At the PBEsol level, C11b PdTi₂ (ε_biax = -1.5% in the (001) plane) shows a lowest Γ-point phonon frequency excluding acoustic modes (imaginary reported as negative) of 158.4 cm-1, a phonon contribution to the basal-plane electrical resistivity at 300 K of 15.41 μΩ-cm, a ρc (phonon-limited, 300 K) of 18.37 μΩ-cm, a dimensionless electron–phonon coupling λel-ph of 0.317 and a mean free path of electrons at 300 K of 7.570 nm.
According to MACE-MPA-0 (machine-learned potential), AlIrTi (space group I4mm, #107) has a lowest Γ-point phonon frequency excluding acoustic modes (imaginary reported as negative) of 121.1 cm-1.
At the r2SCAN level, rutile-type osmium dioxide (ε_biax = +1% in the (001) plane) shows a lowest Γ-point phonon frequency excluding acoustic modes (imaginary reported as negative) of 160.4 cm-1.
According to PBEsol, potassium telluride (space group Fm-3m, #225) has a lowest Γ-point phonon frequency excluding acoustic modes (imaginary reported as negative) of 107.1 cm-1, an ε∞ (isotropic average) of 3.546, a direction-averaged n(0) of 1.883 and a ne − no of 0.000.
At the PBE level, hcp Hf (space group P63/mmc) (at 4 GPa) shows a lowest Γ-point phonon frequency excluding acoustic modes (imaginary reported as negative) of 80.74 cm-1.
At the PBEsol level, cubic potassium antimonide (space group Fm-3m, #225) shows a lowest Γ-point phonon frequency excluding acoustic modes (imaginary reported as negative) of 60.83 cm-1 and a ne − no of 0.000.
According to r2SCAN, Co₆MoNb (space group P-6m2, #187) has a lowest Γ-point phonon frequency excluding acoustic modes (imaginary reported as negative) of 137.1 cm-1.
At the r2SCAN level, MoTiGe₂ (space group P4mm, #99) shows a lowest Γ-point phonon frequency excluding acoustic modes (imaginary reported as negative) of 126.0 cm-1, a phonon contribution to the basal-plane electrical resistivity at 300 K of 13.09 μΩ-cm, a ρc (phonon-limited, 300 K) of 58.80 μΩ-cm, a dimensionless electron–phonon coupling λel-ph of 0.405 and a mean free path of electrons at 300 K of 7.111 nm.